First-principles data

Formula  Symmetry  Method  Remark  Result
triclinic Al₂Ge₂O₉H₄  P1, #1  r2SCAN+rVV10  -  net magnetic moment 0.00 μB/formula unit
orthorhombic V₂Fe₂O₇  Fdd2, #43  r2SCAN  other calculations of this phase find no net moment  magnetic moment 8.00 μB per formula unit
Fe2As  P-62m  PBE  -  total spin moment 3.10 μB/formula unit
orthorhombic RuLaGe  Cmcm, #63  r2SCAN  -  total magnetic moment 0.00 μB/formula unit
PuVO3  P21/c  r2SCAN+U  -  magnetic moment 0.00 μB/formula unit
tetragonal PtU₂C₂  I4/mmm, #139  r2SCAN  -  total magnetic moment 3.22 μB/formula unit
monoclinic Ag₂FeLa₈  C2/m, #12  r2SCAN  -  net magnetic moment 0.00 μB per formula unit
orthorhombic Sn₁₀RhGe₄SbO₃₂  Fmmm, #69  r2SCAN  -  net magnetic moment 0.00 μB per formula unit
monoclinic SrLi₂Br₄  C2/m, #12  r2SCAN  -  magnetic moment 0.00 μB per formula unit
ScCr6Ge6  Amm2  r2SCAN  -  net magnetic moment 0.00 μB per formula unit
L10 GaMn  P4/mmm, #123  OFR2  not the ground state  total spin moment per formula unit 0.00 μB
cubic GeSi₂N₄  Fd3̄m, #227  r2SCAN  -  magnetic moment 0.00 μB/formula unit
tetragonal PbIn  I4₁/amd, #141  r2SCAN  -  net magnetic moment 0.00 μB/formula unit
tetragonal Mn₂CaP₂  I4/mmm, #139  PBEsol  other calculations of this phase find no net moment  magnetic moment per formula unit 1.98 μB
monoclinic PdNi₂  P2/m, #10  PBEsol  -  net magnetic moment 1.68 μB/formula unit
stannite SnCoCu₂S₄  -  PBE  -  magnetic moment 0.00 μB/formula unit
monoclinic CrLaO₄  P2₁/c, #14  r2SCAN+U  the magnetic order is undecided  total magnetic moment per formula unit 1.00 μB
tetragonal Pb₂Pd₂Ba  I4/mmm, #139  r2SCAN  -  total spin moment per formula unit 0.00 μB
monoclinic ZrY₃N₄  C2/m, #12  r2SCAN  -  total magnetic moment 0.00 μB per formula unit
CuHg2InTe4  I-42m  HSE06  -  net moment per formula unit 0.00 μB
monoclinic Be₂Ni₂B₃  C2/c, #15  PBE  -  magnetic moment per formula unit 0.00 μB
tetragonal CdBa₂Si₂O₇  P4̄2₁m, #113  r2SCAN  -  magnetic moment 0.00 μB/formula unit
cubic SnMn₃  Fm3̄m, #225  LDA  not the ground state  magnetic moment 10.17 μB/formula unit
Cu5Si2  C2/m  r2SCAN  -  total magnetic moment 0.00 μB per formula unit